Simulation summary

FeYGe2 (space group P2_1/m)
functional: r2SCAN meta-GGA
ρ: 6.59 g cm⁻³
signed distance to the hull of all other phases (positive above): 81 meV/atom
energy of cohesion: 4.61 eV/atom
DOS at the Fermi level: 0.49 per eV per atom

Cd2CaAs2 (space group P-3m1)
functional: HSE06 hybrid DFT
ΔEf: -0.69 eV/atom

caesium auride (space group Pm-3m), biaxially strained by -1.2% in the (110) plane
functional: HSE06@PBE
computed minimum direct band gap: 1.391 eV

ReMoBC (space group P3m1)
functional: r2SCAN meta-GGA
magnetic moment per atom: 0.00 Bohr magnetons per atom

HfSiC2 (space group P3m1), neutral Si vacancy defect (Vac_Si) (site 2 of 3), 36-atom supercell
functional: DFT (PBEsol)
average displacement of first-nearest-neighbor atoms away from the defect site: 0.403 Å
largest atomic shift in the host crystal: 0.458 Å

chromous sulfide (space group R3m)
functional: r2SCAN meta-GGA
ρ: 4.13 g cm⁻³
signed distance to the hull of all other phases (positive above): 60 meV/atom
energy of cohesion: 4.06 eV/atom
DOS at the Fermi level: 0.28 per eV per atom
experiment: CrS (monoclinic, C2/c): density = 4.09 g/cm³ (theoretical density); CrS (phase not stated): cohesive energy = 824 kJ/mol (heats of formation)

Tl2Th (space group Imma)
functional: r2SCAN meta-GGA
ρ: 12.40 g cm⁻³
energy of cohesion: 3.49 eV/atom
DOS at the Fermi level: 0.321 per eV per atom

UAgF6 (space group R-3)
functional: r2SCAN+U
ρ: 5.40 g cm⁻³
signed distance to the hull of all other phases (positive above): 9 meV/atom